SiTe2O8 [P-1, no. 2] by Slack's formula on r2SCAN's elastic constants -> lattice thermal conductivity at 300 K by Slack's formula 20.0 W/(m K)